Calculated properties

r2SCAN+rVV10 predicts that the (101) surface of SrCaI4 in P212121 has a surface ionisation energy of 6.2 eV.